Calculated properties

hexagonal LaSF (P6₃/mmc, hexagonal) / r²SCAN / electron occupation of the 5d subshell per lanthanum atom 1.3 / lanthanum 5d band centre (filled states only, valence band top at zero) -2.74 eV / electron occupation of the 4f subshell per lanthanum atom 0.2 / lanthanum 4f band centre (filled states only, valence band top at zero) -1.55 eV / electron occupation of the 3p subshell per sulfur atom 4.7 / sulfur 3p band centre (filled states only, valence band top at zero) -0.96 eV
monoclinic KAgZn₃S₄ (Cm, monoclinic) / r²SCAN / formation energy -0.88 eV/atom
vaterite CaCO₃ (C2/c, monoclinic) / r²SCAN / electron effective mass at 15° from c* 2.0 m_0 / effective mass of electrons along the crystallographic b axis 2.1 m_0 / electron effective mass at 15° from the a axis 3.1 m_0
tetragonal ZrCuZn₅ (P4/mmm, tetragonal), (111) face / r²SCAN / E_surf 1.47 J/m2
orthorhombic PbHg₄Se₅ (Imm2, orthorhombic), (100) face, 8.8 Å slab / GGA-PBEsol / surface EA 4.20 eV
trigonal SrMg₂Bi₂ (P-3m1, trigonal), Bi vacancy / r2SCAN+rVV10 with HSE06 band edges / emission bandwidth at 300 K for hole capture by a center of charge 0 0.26 eV
monoclinic Na₂W₄O₁₃ (C2/m, monoclinic), p-type transport / r2SCAN with spin–orbit coupling / thermoelectric power at 900 K and a carrier density of 1e+18 cm⁻³ 789 μV K⁻¹ / thermoelectric power at 900 K and a carrier density of 1e+19 cm⁻³ 592 μV K⁻¹ / thermoelectric power at 900 K and a carrier density of 1e+20 cm⁻³ 394 μV K⁻¹ / thermoelectric power at 900 K and a carrier density of 1e+21 cm⁻³ 196 μV K⁻¹
Ra2GdOsO6 (Fm-3m), 189Os Mössbauer spectrum / r²SCAN / δ(Os) relative to the ¹⁸⁹Ir source -0.07 mm/s